First-principles data

## Cd2SiO4 (R-3)
r2SCAN with independent particles and HSE06's gap, at 589 nm results
birefringence Δn at 589 nm for a photon energy below the direct gap: 0.025
refractive index at 589 nm (for photon energies below the direct gap): 1.74